When K2BiWO8P (Ibca) is calculated with DFT-r2SCAN, the elastic tensor component C44 is 15.8 GPa, the elastic tensor component C55 is 6.3 GPa and the elastic tensor component C66 is 20.1 GPa.